Computed values

1. interface between Nb3Sc and a-SiO2: r²SCAN with HSE06 band edges (remark: a learned potential made the glass; doubtful) p-type barrier height 5.661 eV
2. CaMnTeO6 [P-31c, trigonal]: r²SCAN+U elastic constant C11 271 GPa, elastic constant C12 112 GPa, elastic constant C13 61.8 GPa, elastic constant C33 129 GPa, elastic constant C44 49.8 GPa, elastic constant C15 14.4 GPa